Computed values

| compound | space group | case | functional | result |
|---|---|---|---|---|
| BaCa6Sr12 | R-3, no. 148 | - | r²SCAN | D_calc 2.37 g cm⁻³ |
| AgCl2I | C2/m, no. 12 | - | r²SCAN+rVV10 | theoretical minimum vertical gap between the valence and conduction bands 0.91 eV; theoretical band gap with SOC 0.90 eV |
| ordered In2Se2.5S0.5 | Cm, no. 8 | uniaxial strain ∥ [010]: +1.2% | HSE06+D3(BJ) | theoretical E_g^dir 1.153 eV; E(ε) − E(0) 0.986 meV atom⁻¹; σ (uniaxial, tension positive) 1.080 GPa |
| AuRb3Te | P2_1/m, no. 11 | - | r²SCAN+rVV10 | V/N 40.8 Å³/atom |